Calculated properties

Calculations on YSc<sub>2</sub>In<sub>2</sub>N<sub>5</sub> (space group I4/mmm) with r²SCAN+rVV10 (remark: doubtful: it includes the strain energy of another functional's geometry) yield an enthalpy of formation of -1.3 eV atom⁻¹.
Calculations on LiAl<sub>2</sub>O<sub>3</sub>F (space group R-3m) with r2SCAN yield an enthalpy of formation of -3.1 eV atom⁻¹.
With r2SCAN, we obtain for Ba2OTe (space group P4/nmm) (remark: doubtful: two programs disagree under PBEsol) an enthalpy of formation of -2.5 eV atom⁻¹.
Calculations on SiTeS (space group P-1) with r2SCAN yield an enthalpy of formation of -0.4 eV atom⁻¹.
With MS2, we obtain for KNb<sub>3</sub>O<sub>8</sub> (space group Cmcm) an enthalpy of formation of -2.7 eV atom⁻¹.
Calculations on VZn<sub>8</sub> (space group I4/mmm) with MACE-MPA-0 (machine-learned potential) yield an enthalpy of formation of 0.0 eV atom⁻¹.
Calculations on CaAl2SiO6 (space group Cc) with SevenNet-l3i5 (machine-learned potential) yield an enthalpy of formation of -3.0 eV atom⁻¹. Experimentally, CaAl2SiO6 (Ca-Al pyroxene, C2/c) has a formation enthalpy of -3279 kJ/mol (298 K).
Calculations on SrCu<sub>2</sub>SiS<sub>4</sub> (space group I-42m) with PET-OMAD-S (machine-learned potential) yield an enthalpy of formation of -0.9 eV atom⁻¹.
Calculations on LaNiCuZn<sub>2</sub> (space group Imm2) with r2SCAN yield an enthalpy of formation of -0.2 eV atom⁻¹.
With r2SCAN, we obtain for Sr2Pd4Zn3Al (space group P-4m2) an enthalpy of formation of -0.6 eV atom⁻¹.
With r2SCAN, we obtain for BaCu<sub>4</sub>Si<sub>2</sub> (space group Cmmm) an enthalpy of formation of -0.2 eV atom⁻¹.
With r²SCAN+rVV10, we obtain for 4Hb-TaS<sub>2</sub> an enthalpy of formation of -1.2 eV atom⁻¹. Measurements on TaS2 (phase not stated) find a formation enthalpy of -354 kJ/mol, or -1.223 eV/atom (298.15 K).